## Co1 Ni8 in I4/mmm
PET-OMat-S (machine-learned potential) results
arithmetic mean of the Voigt and Reuss shear moduli: 97.93 GPa
isotropic Young's modulus in the Voigt–Reuss–Hill (VRH) scheme: 252.8 GPa
stiffness matrix element C11: 358.2 GPa
stiffness matrix element C12: 86.07 GPa
stiffness matrix element C13: 159.9 GPa
stiffness matrix element C33: 281.1 GPa

## Ca1 Ir2 Nb2 in I4/mmm
PET-OMAD-S (machine-learned potential) results
arithmetic mean of the Voigt and Reuss shear moduli: 52.82 GPa
isotropic Young's modulus in the Voigt–Reuss–Hill (VRH) scheme: 142.0 GPa
Poisson's ratio ν_H in the Hill approximation: 0.344
longitudinal sound velocity v_l (polycrystalline): 4.711 km/s
polycrystalline shear wave velocity: 2.295 km/s
Debye temperature Θ_D from the average sound velocity: 281.8 K

## Fe1 O3 Ru1 in R3c
CHGNet 0.3.0 (machine-learned potential) results
remark: doubtful: it relaxed to a cell whose proportions differ from the given one's by over 8%
arithmetic mean of the Voigt and Reuss shear moduli: 27.59 GPa
isotropic Young's modulus in the Voigt–Reuss–Hill (VRH) scheme: 77.98 GPa
stiffness matrix element C11: 203.0 GPa
stiffness matrix element C12: 143.2 GPa
stiffness matrix element C13: 133.4 GPa
stiffness matrix element C33: 152.0 GPa

## Ba2 Pb1 S4 Sr1 in P2/m
PBEsol results
arithmetic mean of the Voigt and Reuss shear moduli: 27.94 GPa
isotropic Young's modulus in the Voigt–Reuss–Hill (VRH) scheme: 70.90 GPa
Poisson's ratio ν_H in the Hill approximation: 0.269
longitudinal sound velocity v_l (polycrystalline): 4.197 km/s
polycrystalline shear wave velocity: 2.360 km/s

## Ga2 S4 Se1 in C2/m
MACE-MPA-0+D3(BJ) (machine-learned potential) results
arithmetic mean of the Voigt and Reuss shear moduli: 15.09 GPa
isotropic Young's modulus in the Voigt–Reuss–Hill (VRH) scheme: 38.30 GPa
largest normal-mode wavenumber at the simulation cell's Brillouin-zone center: 368.4 1/cm
Poisson's ratio ν_H in the Hill approximation: 0.269

## C2 Cr1 In2 Zr3 in P3m1
SevenNet-l3i5 (machine-learned potential) results
arithmetic mean of the Voigt and Reuss shear moduli: 49.56 GPa
isotropic Young's modulus in the Voigt–Reuss–Hill (VRH) scheme: 130.2 GPa
stiffness matrix element C11: 200.3 GPa
stiffness matrix element C12: 88.98 GPa
stiffness matrix element C13: 73.02 GPa
stiffness matrix element C33: 179.5 GPa

## Cu1 I1 O2 Sr2 in R-3m
r²SCAN results
arithmetic mean of the Voigt and Reuss shear moduli: 20.37 GPa
isotropic Young's modulus in the Voigt–Reuss–Hill (VRH) scheme: 53.84 GPa
stiffness matrix element C11: 84.28 GPa
stiffness matrix element C12: 39.50 GPa
stiffness matrix element C13: 29.87 GPa

## Hf1 N2 O1 Zr1 in I4mm
PBEsol results
arithmetic mean of the Voigt and Reuss shear moduli: 40.77 GPa
isotropic Young's modulus in the Voigt–Reuss–Hill (VRH) scheme: 112.8 GPa
stiffness matrix element C11: 196.9 GPa
stiffness matrix element C12: 138.0 GPa
stiffness matrix element C13: 129.6 GPa

## Mo2 V2 W1 in R-3m
PET-OMat-S (machine-learned potential) results
arithmetic mean of the Voigt and Reuss shear moduli: 74.04 GPa
isotropic Young's modulus in the Voigt–Reuss–Hill (VRH) scheme: 200.9 GPa
stiffness matrix element C11: 326.4 GPa
stiffness matrix element C12: 178.2 GPa
stiffness matrix element C13: 195.4 GPa
stiffness matrix element C33: 312.0 GPa

## Hf1 Rh1 Sn1 in Pnma
PET-OMAD-S (machine-learned potential) results
arithmetic mean of the Voigt and Reuss shear moduli: 42.40 GPa
isotropic Young's modulus in the Voigt–Reuss–Hill (VRH) scheme: 114.6 GPa
Poisson's ratio ν_H in the Hill approximation: 0.351
longitudinal sound velocity v_l (polycrystalline): 3.955 km/s
polycrystalline shear wave velocity: 1.894 km/s
Debye temperature Θ_D from the average sound velocity: 238.8 K

## As1 Pt5 Zr1 in P4/mmm
PET-OMat-S (machine-learned potential) results
arithmetic mean of the Voigt and Reuss shear moduli: 53.94 GPa
isotropic Young's modulus in the Voigt–Reuss–Hill (VRH) scheme: 147.2 GPa
stiffness matrix element C11: 250.2 GPa
stiffness matrix element C12: 150.9 GPa
stiffness matrix element C13: 149.1 GPa
stiffness matrix element C33: 227.5 GPa

## Cd1 Y1 Zn4 in P6/mmm
MACE-MPA-0 (machine-learned potential) results
arithmetic mean of the Voigt and Reuss shear moduli: 29.28 GPa
isotropic Young's modulus in the Voigt–Reuss–Hill (VRH) scheme: 76.40 GPa
stiffness matrix element C11: 129.7 GPa
stiffness matrix element C12: 41.69 GPa
stiffness matrix element C13: 38.79 GPa
stiffness matrix element C33: 95.15 GPa

## TaRh in Pmma
PET-OMAD-S (machine-learned potential) results
arithmetic mean of the Voigt and Reuss shear moduli: 76.56 GPa
isotropic Young's modulus in the Voigt–Reuss–Hill (VRH) scheme: 207.5 GPa
largest normal-mode wavenumber at the simulation cell's Brillouin-zone center: 212.1 1/cm
Poisson's ratio ν_H in the Hill approximation: 0.355
longitudinal sound velocity v_l (polycrystalline): 4.714 km/s
polycrystalline shear wave velocity: 2.235 km/s

## Co6 Cu1 in C2/m
EAM (force field) results
arithmetic mean of the Voigt and Reuss shear moduli: 61.23 GPa
isotropic Young's modulus in the Voigt–Reuss–Hill (VRH) scheme: 164.0 GPa
Poisson's ratio ν_H in the Hill approximation: 0.339
longitudinal sound velocity v_l (polycrystalline): 5.346 km/s
polycrystalline shear wave velocity: 2.638 km/s
Debye temperature Θ_D from the average sound velocity: 393.6 K

## MnRh4Au in P-1
SevenNet-l3i5 (machine-learned potential) results
arithmetic mean of the Voigt and Reuss shear moduli: 65.91 GPa
isotropic Young's modulus in the Voigt–Reuss–Hill (VRH) scheme: 177.3 GPa
largest normal-mode wavenumber at the simulation cell's Brillouin-zone center: 223.7 1/cm
Poisson's ratio ν_H in the Hill approximation: 0.345
longitudinal sound velocity v_l (polycrystalline): 4.720 km/s
polycrystalline shear wave velocity: 2.297 km/s

## Ga1 In1 Pd1 Ru1 in Pmmm
PET-OMAD-S (machine-learned potential) results
arithmetic mean of the Voigt and Reuss shear moduli: 65.42 GPa
isotropic Young's modulus in the Voigt–Reuss–Hill (VRH) scheme: 173.3 GPa
Poisson's ratio ν_H in the Hill approximation: 0.325
longitudinal sound velocity v_l (polycrystalline): 4.853 km/s
polycrystalline shear wave velocity: 2.474 km/s
Debye temperature Θ_D from the average sound velocity: 333.0 K

## C4H5N3Se5 in P-1
r2SCAN+D3(BJ) results
arithmetic mean of the Voigt and Reuss shear moduli: 4.03 GPa
isotropic Young's modulus in the Voigt–Reuss–Hill (VRH) scheme: 10.28 GPa
Poisson's ratio ν_H in the Hill approximation: 0.276

## Al1 Sc1 Zr1 in I4mm
PET-OMat-S (machine-learned potential) results
arithmetic mean of the Voigt and Reuss shear moduli: 39.98 GPa
isotropic Young's modulus in the Voigt–Reuss–Hill (VRH) scheme: 102.5 GPa
stiffness matrix element C11: 112.5 GPa
stiffness matrix element C12: 44.58 GPa
stiffness matrix element C13: 71.49 GPa
stiffness matrix element C33: 109.2 GPa

## C1 N1 Ta1 V1 in Imm2
MACE-MPA-0 (machine-learned potential) results
arithmetic mean of the Voigt and Reuss shear moduli: 121.5 GPa
isotropic Young's modulus in the Voigt–Reuss–Hill (VRH) scheme: 322.2 GPa
Poisson's ratio ν_H in the Hill approximation: 0.325
longitudinal sound velocity v_l (polycrystalline): 6.696 km/s
polycrystalline shear wave velocity: 3.406 km/s
Debye temperature Θ_D from the average sound velocity: 523.7 K

## Hg4 S1 Se2 Te1 in R3m
PBEsol results
arithmetic mean of the Voigt and Reuss shear moduli: 13.98 GPa
isotropic Young's modulus in the Voigt–Reuss–Hill (VRH) scheme: 38.34 GPa
stiffness matrix element C11: 72.99 GPa
stiffness matrix element C12: 39.61 GPa
stiffness matrix element C13: 35.42 GPa
stiffness matrix element C33: 80.53 GPa

## Fe1 La2 Te1 in R-3m, on the lattice of La2GaTe
SevenNet-l3i5 (machine-learned potential) results
remark: doubtful: it relaxed to a cell whose proportions differ from the given one's by over 8%
arithmetic mean of the Voigt and Reuss shear moduli: 8.13 GPa
isotropic Young's modulus in the Voigt–Reuss–Hill (VRH) scheme: 21.49 GPa
stiffness matrix element C11: 29.66 GPa
stiffness matrix element C12: 17.46 GPa
stiffness matrix element C13: 11.28 GPa
stiffness matrix element C33: 41.87 GPa

## Be1 Cd1 Mg1 S4 Zn1 in I-4
PET-OMAD-S (machine-learned potential) results
arithmetic mean of the Voigt and Reuss shear moduli: 27.55 GPa
isotropic Young's modulus in the Voigt–Reuss–Hill (VRH) scheme: 73.03 GPa
stiffness matrix element C11: 90.18 GPa
stiffness matrix element C12: 57.07 GPa
stiffness matrix element C13: 58.06 GPa
stiffness matrix element C33: 102.1 GPa

## cadmium hafnate in R-3
PBEsol results
arithmetic mean of the Voigt and Reuss shear moduli: 47.87 GPa
isotropic Young's modulus in the Voigt–Reuss–Hill (VRH) scheme: 130.2 GPa
stiffness matrix element C11: 279.9 GPa
stiffness matrix element C12: 158.3 GPa
stiffness matrix element C13: 98.60 GPa

## Ge3STe2 in Cm
PET-OMat-S (machine-learned potential) results
arithmetic mean of the Voigt and Reuss shear moduli: 16.94 GPa
isotropic Young's modulus in the Voigt–Reuss–Hill (VRH) scheme: 42.46 GPa
Poisson's ratio ν_H in the Hill approximation: 0.254
longitudinal sound velocity v_l (polycrystalline): 3.100 km/s
polycrystalline shear wave velocity: 1.781 km/s
Debye temperature Θ_D from the average sound velocity: 198.3 K

## Ga1 Ge2 O7 Sc1 in C2
SevenNet-l3i5 (machine-learned potential) results
arithmetic mean of the Voigt and Reuss shear moduli: 50.20 GPa
isotropic Young's modulus in the Voigt–Reuss–Hill (VRH) scheme: 134.3 GPa
Poisson's ratio ν_H in the Hill approximation: 0.338
longitudinal sound velocity v_l (polycrystalline): 6.663 km/s
polycrystalline shear wave velocity: 3.297 km/s
Debye temperature Θ_D from the average sound velocity: 479.2 K

## In4Ga3AlAs8 in P-4m2
PET-OMat-S (machine-learned potential) results
arithmetic mean of the Voigt and Reuss shear moduli: 29.47 GPa
isotropic Young's modulus in the Voigt–Reuss–Hill (VRH) scheme: 74.54 GPa
stiffness matrix element C11: 98.98 GPa
stiffness matrix element C12: 20.43 GPa
stiffness matrix element C13: 39.19 GPa
stiffness matrix element C33: 80.09 GPa

## Ag2 Al1 Au1 Sc4 in R-3m
PET-OMAD-S (machine-learned potential) results
arithmetic mean of the Voigt and Reuss shear moduli: 34.18 GPa
isotropic Young's modulus in the Voigt–Reuss–Hill (VRH) scheme: 90.99 GPa
stiffness matrix element C11: 148.2 GPa
stiffness matrix element C12: 69.63 GPa
stiffness matrix element C13: 51.14 GPa
stiffness matrix element C33: 168.4 GPa

## Hg3 Se2 Te1 in P3m1
PET-OMAD-S (machine-learned potential) results
arithmetic mean of the Voigt and Reuss shear moduli: 12.49 GPa
isotropic Young's modulus in the Voigt–Reuss–Hill (VRH) scheme: 34.34 GPa
stiffness matrix element C11: 62.85 GPa
stiffness matrix element C12: 41.03 GPa
stiffness matrix element C13: 31.47 GPa
stiffness matrix element C33: 78.35 GPa

## Mo4 Nb3 Ta2 in P-3m1
PBEsol results
arithmetic mean of the Voigt and Reuss shear moduli: 80.69 GPa
isotropic Young's modulus in the Voigt–Reuss–Hill (VRH) scheme: 217.0 GPa
stiffness matrix element C11: 328.7 GPa
stiffness matrix element C12: 181.8 GPa
stiffness matrix element C13: 184.3 GPa
stiffness matrix element C33: 333.0 GPa

## Hg1 Se2 Zn1 in P63mc
PBEsol results
arithmetic mean of the Voigt and Reuss shear moduli: 19.06 GPa
isotropic Young's modulus in the Voigt–Reuss–Hill (VRH) scheme: 51.36 GPa
stiffness matrix element C11: 78.36 GPa
stiffness matrix element C12: 43.81 GPa
stiffness matrix element C13: 39.21 GPa
stiffness matrix element C33: 104.7 GPa

## Al7 Ba2 Sn1 in P-4m2
PET-OMat-S (machine-learned potential) results
arithmetic mean of the Voigt and Reuss shear moduli: 26.39 GPa
isotropic Young's modulus in the Voigt–Reuss–Hill (VRH) scheme: 67.03 GPa
stiffness matrix element C11: 69.98 GPa
stiffness matrix element C12: 36.09 GPa
stiffness matrix element C13: 36.26 GPa
stiffness matrix element C33: 81.29 GPa

## Cd5 Mg1 Se3 Te3 in P3m1
PET-MAD-S 1.6+D3(BJ) (machine-learned potential) results
arithmetic mean of the Voigt and Reuss shear moduli: 9.19 GPa
isotropic Young's modulus in the Voigt–Reuss–Hill (VRH) scheme: 25.73 GPa
stiffness matrix element C11: 58.93 GPa
stiffness matrix element C12: 35.59 GPa
stiffness matrix element C13: 31.36 GPa
stiffness matrix element C33: 71.60 GPa